{"formula": "Sc2Hf2O7", "sg": "Fd-3m, #227", "xc": "PBEsol", "volume of the conventional unit cell [Å³]": 1036, "number of atoms in the cell": 88}
{"formula": "TiMoPt2", "sg": "P21/m, #11", "xc": "r²SCAN", "volume of the conventional unit cell (24 atoms) [Å³]": 369.8}
{"formula": "CaAl2O4", "sg": "P21/m, #11", "xc": "PET-OMat-S (machine-learned potential)", "volume of the conventional unit cell (Z = 2) [Å³]": 149.1, "volume per atom [Å³]": 10.65}
{"formula": "orthorhombic Ca2Si", "sg": "Pnma, #62", "xc": "PET-OMAD-S (machine-learned potential)", "volume of the conventional unit cell [Å³]": 318.2, "number of formula units Z": 4}
{"formula": "Bi2W3O10(TeO3)2", "sg": "C2/c, #15", "xc": "r²SCAN", "volume of the conventional unit cell [Å³]": 1281, "number of formula units Z": 4, "volume per atom [Å³]": 13.92}
{"formula": "Mg4Pt2PdAg", "sg": "R-3m, #166", "xc": "PBEsol", "volume of the conventional unit cell (hexagonal axes) [Å³]": 381.6, "number of formula units Z": 3}
{"formula": "CaTi2Ir2", "sg": "I4/mmm, #139", "xc": "PBEsol", "volume of the conventional unit cell (Z = 2) [Å³]": 189.9}
{"formula": "AlTaO4", "sg": "C2/m, #12", "xc": "PET-OMat-S (machine-learned potential)", "volume of the conventional unit cell [Å³]": 290.1, "number of formula units Z": 4}
{"formula": "Ba6ZrO8", "sg": "Fm-3m", "xc": "WC", "volume of the conventional unit cell [Å³]": 1230, "number of atoms in the cell": 60}
{"formula": "Al4SeS5", "sg": "Cm", "xc": "rVV10", "volume of the conventional unit cell [Å³]": 413.6, "number of atoms in the cell": 20}
{"formula": "SiOCl2", "sg": "C2/m, #12", "xc": "r²SCAN+D4", "volume of the conventional unit cell (16 atoms) [Å³]": 398.6}
{"formula": "AgPd", "sg": "I41/amd, #141", "xc": "TM", "volume of the conventional unit cell (Z = 4) [Å³]": 125.4}